Simulation summary

* Ba3Mg3AsP2H3 (R3): HSE06 lattice constant a 7.691 Å, lattice constant c 15.15 Å, density 4.011 g/cm³, mean distance to the nearest neighbour 2.264 Å
* Sn5Ge2Si3 (Imm2), -0.8% biaxial strain in the (100) plane: r²SCAN lattice constant a 4.278 Å, lattice constant b 4.242 Å, lattice constant c 30.22 Å, density 4.984 g/cm³, mean distance to the nearest neighbour 2.573 Å, shortest distance from Si to its first shell of neighbours 2.451 Å